Simulation summary

Calculations on Ag₂InAlO₄ (space group P3̄m1, no. 164) with r2SCAN shifted to the HSE06 gap yield a calculated onset–gap separation (E_onset − E_gap) of 1.82 eV, a direct optical absorption onset E_onset at 10 μm⁻¹ of 4.45 eV, an α at 589 nm (direct transitions only) of 0.00 per μm and a photovoltaic efficiency limit of a 0.5 μm film from direct optical transitions of 0.6 %.